Calculated properties

formula, space group, theory, wavelength at the reflectance minimum [nm], reflectance at the local minimum of the reflection spectrum [%]
Y2MgPt4Ga3, "P-4m2, #115", r²SCAN, 410, 34
YCu2Al, "P6_3/mmc, #194", r²SCAN, 420, 36
CaY2Au3In3, "Amm2, #38", r²SCAN, 490, 48
Pr4CuBr5, "C2/m, #12", r2SCAN+rVV10, 670, 15
Ca2AuSn, "Amm2, #38", r²SCAN, 510, 42
Ga2Al, "C2/m, #12", r²SCAN, 580, 81
Sc5Ru4Pt, "P4/mmm, #123", r²SCAN, 440, 38
FeRuAlSi, "F-43m, #216", r²SCAN, 460, 37